Within r2SCANh, MoIn₂₆SnP₂₆ (F4̄3m, #216) is found to have a conventional cell volume of 5605 Å³, a number of formula units Z of 4 and a volume per atom of 25.95 Å³. Tl₄AgAlH₈ (Cmmm, #65) was studied in PET-MAD-S 1.6 (machine-learned potential), where its unit cell volume (28 atoms) equals 491.6 Å³. Within r2SCAN+rVV10, HfSnS₄ (P3̄m1, #164) is found to have a cell volume of 543.5 Å³, a number of atoms in the cell of 24 and a volume per atom of 22.64 Å³. Within SevenNet-l3i5 (machine-learned potential), Cd₆Sb₃As (R3̄m, #166) is found to have a unit cell volume (hexagonal axes) of 936.7 Å³, a number of formula units Z of 3 and a volume per atom of 31.22 Å³. Within DFT (PBEsol), CaCuP (P6₃/mmc, #194) is found to have a conventional cell volume (Z = 2) of 107.4 Å³. Within HSE06 hybrid DFT, TiMnIrGe (F4̄3m, #216) is found to have a unit cell volume of 211.6 Å³ and a number of formula units Z of 4. Cs₃PbBi₂ (Ibam, #72) was studied in r2SCAN+rVV10, where its volume of the conventional unit cell (24 atoms) equals 1204 Å³ and its volume per atom equals 50.18 Å³. Within PET-OMAD-S (machine-learned potential), Na₄OBr₂ (I4/mmm, #139) is found to have a unit-cell volume (Z = 2) of 300.9 Å³. Within r2SCAN+U, Ag₃CuF₈ (C222, #21) is found to have a unit cell volume (24 atoms) of 379.7 Å³. WN (P6₃mc, #186) was studied in DFT (PBEsol), where its unit cell volume (4 atoms) equals 46.38 Å³. B2 TiZn (Pm-3m) was studied in WC, where its conventional cell volume (2 atoms) equals 29.45 Å³ and its volume per atom equals 14.73 Å³. Within r2SCAN+SOC, SrPdAuAg (I-4m2) is found to have a unit cell volume of 164.2 Å³ and a number of atoms in the cell of 8. Ru₂Ir (P3̄m1, #164) was studied in r2SCAN meta-GGA, where its volume of the conventional unit cell equals 82.83 Å³ and its number of formula units Z equals 2. Within DFT (PBE), FeCo2P2 (C2/m) is found to have a unit cell volume (10 atoms) of 118.2 Å³ and a volume per atom of 11.82 Å³. Rb₂HfCl₂Br₄ (C2/m, #12) was studied in r2SCAN meta-GGA, where its cell volume equals 593.4 Å³ and its number of atoms in the cell equals 18. Within HSE06 hybrid DFT, La₂AlGaO₆ (R3̄, #148) is found to have a unit cell volume (hexagonal axes) of 339.1 Å³ and a number of formula units Z of 3. Within DFT (PBEsol), HfAuGeSi (P4/nmm, #129) is found to have a unit cell volume of 136.8 Å³ and a number of atoms in the cell of 8. Within DFT-LDA, PbPtWO₆ (P312, #149) is found to have a volume of the conventional unit cell of 122.2 Å³ and a number of formula units Z of 1. Within r2SCAN meta-GGA, Ti₂V₄Fe₃C₃ (C2/c, #15) is found to have a volume of the unit cell of 556.3 Å³ and a number of formula units Z of 4. Within DFT (PBE), Ag₁₁CuSn₄ (Pmm2, #25) is found to have a unit cell volume (16 atoms) of 304.7 Å³. Within DFT (PBEsol), Ag₂InSn₃ (Fmm2, #42) is found to have a conventional cell volume of 543.7 Å³ and a number of formula units Z of 4. Within r2SCAN+rVV10, Li4Bi3SbSe8 (R-3m) is found to have a volume of the unit cell (hexagonal axes, Z = 3) of 1135 Å³. Ba₂SrO₃ (Immm, #71) was studied in rigid-ion Morse (force field), where its cell volume V equals 234.1 Å³, its number of atoms in the cell equals 12 and its volume per atom equals 19.51 Å³. Within r2SCAN meta-GGA, Ti₂Rh (C2/m, #12) is found to have a unit cell volume of 186.2 Å³, a number of formula units Z of 4 and a volume per atom of 15.52 Å³. La₄Mg₂PdGe₃ (Immm, #71) was studied in r2SCAN meta-GGA, where its cell volume equals 1042 Å³, its number of formula units Z equals 4 and its volume per atom equals 26.04 Å³. Within r2SCAN meta-GGA, Ba₃Pd₄Zn₄ (I4̄3m, #217) is found to have a cell volume V (22 atoms) of 514.1 Å³. Within r2SCAN+rVV10, NaScAt₄ (P2/m, #10) is found to have a conventional cell volume of 236.0 Å³ and a number of formula units Z of 1. Within DFT (PBEsol), dolomite-type BaB₂TiO₆ is found to have a volume of the conventional unit cell (hexagonal axes) of 356.9 Å³ and a number of formula units Z of 3. K3RuO4F (I4/mcm) was studied in r2SCAN meta-GGA, where its cell volume V (36 atoms) equals 625.3 Å³. Within DFT (PBEsol), SrNiF₆ (R3̄, #148) is found to have a cell volume V (hexagonal axes) of 322.9 Å³ and a number of atoms in the cell of 24. Within PET-MAD-S 1.6 (machine-learned potential), Au₂AgCu (P4/mmm, #123) is found to have a cell volume V (Z = 1) of 64.41 Å³. Within r2SCAN+U, NiO2 (Pnnm) is found to have a conventional cell volume (6 atoms) of 53.16 Å³ and a volume per atom of 8.860 Å³.